r²SCAN predicts that BaZn(CO3)F2 (10-12) in P6_3/m (top layer F, then O) has a filled surface states above valence top of 0.97 eV, an empty surface states below conduction bottom of 0.25 eV and a tensile surface stress averaged over directions of -0.1 N/m.

r²SCAN gives La2Mn2O3Se2 (103) in I4/mmm (top layer half a layer of MnO, then Se) a filled surface states above valence top of 0.11 eV and a tensile surface stress averaged over directions of 2.0 N/m.

r²SCAN+rVV10 predicts that the (001) surface of K2Na(CO3)(HCO3)·2H2O in Pnma (ending in H over 2 O) has a filled surface states above valence top of 1.21 eV and a tensile surface stress averaged over directions of 0.0 N/m.

r²SCAN gives ordered Hf0.5Ti0.5O2 (10-1) in P2/c (top layer O, then HfTiO2) a filled surface states above valence top of 0.27 eV and a tensile surface stress averaged over directions of 0.8 N/m.

r²SCAN gives the (311) face of barium lutetium oxide BaLu2O4 in Fd-3m (top layer half a layer of Lu, then 2 O) a filled surface states above valence top of 0.56 eV, an empty surface states below conduction bottom of 1.10 eV and a tensile surface stress averaged over directions of 0.6 N/m.

r²SCAN+U gives the (100) face of magnesium nickel oxide MgNiO2 in I4_1/amd (top layer MgNiO2, then MgNiO2) a filled surface states above valence top of 0.21 eV, an empty surface states below conduction bottom of 0.52 eV and a tensile surface stress averaged over directions of 3.5 N/m.

r²SCAN+U gives the (001) face of manganese oxide Mn3O4 in I4_1/amd (top layer half a layer of Mn, then Mn2O4) a filled surface states above valence top of 0.18 eV and a tensile surface stress averaged over directions of 0.9 N/m.

r²SCAN+rVV10 predicts that Cs4TlSbCl12 (101) in I4_1/amd (top layer half a layer of Cs2Cl2, then TlCl4) has a filled surface states above valence top of 0.50 eV and a tensile surface stress averaged over directions of 0.1 N/m.